DFT results

[WC] lithium lanthanum yttrium selenide (Li2LaYSe4) [P2/m]: cell volume V (8 atoms) = 189.5 Å³